Computed values

- CuH6O6Sr2 [No. 14]: r2SCAN and HSE06 highest polar longitudinal frequency 3697 cm-1
- CaCr2Se4 [No. 10]: r2SCAN and HSE06 highest polar longitudinal frequency 297 cm-1
- CaLu2S4 [No. 62]: r2SCAN meta-GGA highest polar longitudinal frequency 342 cm-1
- K3NbSe4 [No. 62]: r2SCAN and r2SCAN+rVV10 highest polar longitudinal frequency 340 cm-1
- Ag5BF8 [No. 82]: r2SCAN meta-GGA highest polar longitudinal frequency 1073 cm-1
- B2K3O12Ta3 [No. 189]: r2SCAN meta-GGA highest polar longitudinal frequency 1417 cm-1
- Ba2Cu2F12Ni [No. 2]: r2SCAN+U and HSE06 highest polar longitudinal frequency 574 cm-1
- Ca3P4Sr2 [No. 14]: r2SCAN meta-GGA highest polar longitudinal frequency 315 cm-1
- O13Te6Zn [No. 148]: r2SCAN meta-GGA highest polar longitudinal frequency 789 cm-1
- Sr3MoN4 [C2/c]: r2SCAN meta-GGA highest polar longitudinal frequency 871 cm-1
- FeNbTe3 [No. 11]: PBEsol+U highest polar longitudinal frequency 261 cm-1
- InMg2O6Ta [No. 146]: r2SCAN meta-GGA highest polar longitudinal frequency 781 cm-1
- α-Cu2O7P2: r2SCAN and HSE06 highest polar longitudinal frequency 1276 cm-1
- MgNiP2O7 [C2]: PBEsol+U highest polar longitudinal frequency 1203 cm-1
- CIPS (CuInP2S6) [Cc]: r2SCAN and r2SCAN+rVV10 highest polar longitudinal frequency 598 cm-1
- NiO10Te2V2 [No. 2]: r2SCAN+U and HSE06 highest polar longitudinal frequency 942 cm-1
- KNaPrTaO5 [P4/nmm]: r2SCAN meta-GGA highest polar longitudinal frequency 853 cm-1
- BiIn2GaS6 [P21/m]: r2SCAN and r2SCAN+rVV10 highest polar longitudinal frequency 414 cm-1
- Cd2STe [No. 160]: r2SCAN and r2SCAN+rVV10 highest polar longitudinal frequency 288 cm-1
- Cu2Ge3O8 [C2/m]: r2SCAN and HSE06 highest polar longitudinal frequency 749 cm-1
- MoSe4Te2W2 [No. 187]: r2SCAN and r2SCAN+rVV10 highest polar longitudinal frequency 302 cm-1
- Cs2CoSiO4 [Cmc21]: r2SCAN+U and HSE06 highest polar longitudinal frequency 973 cm-1
- MnScO3 [P21/c]: r2SCAN+U and HSE06 highest polar longitudinal frequency 766 cm-1
- Ag2O7Ru2 [No. 12]: r2SCAN and HSE06 highest polar longitudinal frequency 866 cm-1